Computed values

SbO2 in Pna21 | DFT-r2SCAN | electron Fröhlich coupling constant 2.36 | stabilisation energy of the electron polaron 152 meV | electron polaron effective mass 1.4 m_0 | hole Fröhlich parameter αh 3.97 | hole polaron stabilization energy 262 meV
PbTiO3 in P21/m | DFT-r2SCAN | electron Fröhlich coupling constant 3.89 | stabilisation energy of the electron polaron 212 meV | hole Fröhlich parameter αh 4.35 | hole polaron stabilization energy 245 meV | polaron-renormalized hole effective mass 8.5 m_0 | mean LO phonon frequency ωLO 52 meV
S in P3221 | r²SCAN+rVV10 and r²SCAN | electron Fröhlich coupling constant 0.040 | stabilisation energy of the electron polaron 1.0 meV | electron polaron effective mass 0.63 m_0 | hole Fröhlich parameter αh 0.058 | hole polaron stabilization energy 1.5 meV | polaron-renormalized hole effective mass 1.5 m_0
phenakite-type Li₂BeF₄ | DFT-r2SCAN | electron Fröhlich coupling constant 3.73 | stabilisation energy of the electron polaron 308 meV | electron polaron effective mass 1.8 m_0 | hole Fröhlich parameter αh 17.3 | mean LO phonon frequency ωLO 78 meV
Mg1 S3 Sr2 in Pnma | DFT-r2SCAN | electron Fröhlich coupling constant 1.99 | stabilisation energy of the electron polaron 70 meV | electron polaron effective mass 0.72 m_0 | hole Fröhlich parameter αh 2.78 | hole polaron stabilization energy 100 meV | polaron-renormalized hole effective mass 1.9 m_0
half-Heusler TbNiSb | DFT-r2SCAN | electron Fröhlich coupling constant 0.210 | stabilisation energy of the electron polaron 4.9 meV | hole Fröhlich parameter αh 0.128 | hole polaron stabilization energy 3.0 meV | polaron-renormalized hole effective mass 0.35 m_0 | mean LO phonon frequency ωLO 23 meV
LiC₃O₃N₃H₃Cl in R3m | r²SCAN+rVV10 and r²SCAN | electron Fröhlich coupling constant 4.14 | stabilisation energy of the electron polaron 330 meV | hole Fröhlich parameter αh 5.27 | hole polaron stabilization energy 421 meV | mean LO phonon frequency ωLO 75 meV
F2 Nd2 O1 Se1 in P6₃/m | DFT-r2SCAN | electron Fröhlich coupling constant 2.31 | stabilisation energy of the electron polaron 106 meV | electron polaron effective mass 1.1 m_0 | mean LO phonon frequency ωLO 44 meV
Na2GeS3 in P21/c | DFT-r2SCAN | electron Fröhlich coupling constant 2.10 | stabilisation energy of the electron polaron 60 meV | electron polaron effective mass 0.71 m_0 | hole Fröhlich parameter αh 3.13 | hole polaron stabilization energy 90 meV | polaron-renormalized hole effective mass 2.0 m_0
Cd1 Mg1 Te4 Zn2 in I-42m | r²SCAN+rVV10 and r²SCAN | electron Fröhlich coupling constant 0.349 | stabilisation energy of the electron polaron 8.8 meV | electron polaron effective mass 0.14 m_0 | hole Fröhlich parameter αh 0.687 | hole polaron stabilization energy 17 meV
Be1 Te2 Zn1 in I-42d | r²SCAN+rVV10 and r²SCAN | electron Fröhlich coupling constant 0.382 | stabilisation energy of the electron polaron 13 meV | electron polaron effective mass 0.37 m_0 | hole Fröhlich parameter αh 0.429 | hole polaron stabilization energy 14 meV | polaron-renormalized hole effective mass 0.54 m_0
B1 H1 O9 P2 Rb1 Sc1 in P-1 | DFT-r2SCAN | electron Fröhlich coupling constant 13.5 | hole Fröhlich parameter αh 9.13 | mean LO phonon frequency ωLO 72 meV
CuAlTeS in I212121 | DFT-r2SCAN | electron Fröhlich coupling constant 0.261 | stabilisation energy of the electron polaron 11 meV | electron polaron effective mass 0.26 m_0 | hole Fröhlich parameter αh 0.391 | hole polaron stabilization energy 17 meV | polaron-renormalized hole effective mass 0.55 m_0
Ba2Ca2Bi2Se in I4/mmm | r²SCAN+rVV10 and r²SCAN | electron Fröhlich coupling constant 1.16 | stabilisation energy of the electron polaron 16 meV | electron polaron effective mass 0.30 m_0 | hole Fröhlich parameter αh 1.99 | hole polaron stabilization energy 27 meV | mean LO phonon frequency ωLO 14 meV
As1 K3 in P6₃/mmc | r²SCAN+rVV10 and r²SCAN | electron Fröhlich coupling constant 0.883 | stabilisation energy of the electron polaron 14 meV | electron polaron effective mass 0.17 m_0 | mean LO phonon frequency ωLO 15 meV
Mg2 O7 S2 in P-1 | DFT-r2SCAN | electron Fröhlich coupling constant 4.25 | stabilisation energy of the electron polaron 299 meV | hole Fröhlich parameter αh 11.0 | mean LO phonon frequency ωLO 65 meV